Computed values

Q: What does r2SCAN give for the (31-2) surface of ZnNi4O5 in C2/m (remark: on (31−2), next to Ni)?
A: The r2SCAN E_act for NH3_ads dissociation is 3.04 eV, the r²SCAN barrier height E_b for dissociative chemisorption of gaseous NH3 is 2.16 eV and the transition-state (TS) energy for NH3 splitting at the r2SCAN level is 2.16 eV.

Task: estimate the r2SCAN result for the (100) rock-salt zirconium nitride surface in Fm-3m (remark: on (100), N next to Zr, H to N and Zr).
Answer: r2SCAN E_act for NH3_ads dissociation 0.88 eV, r²SCAN barrier height E_b for dissociative chemisorption of gaseous NH3 0.03 eV and transition-state (TS) energy for NH3 splitting at the r2SCAN level 0.028 eV